crystal	space group	theory	result
CdCu3O6Zn2	P3m1, #156	r2SCAN+D4	unit-cell volume 145.0 Å³; number of atoms in the cell 12
AlFeRuTa	F-43m, #216	r2SCAN	unit cell volume 218.5 Å³; number of formula units Z 4; volume per atom 13.66 Å³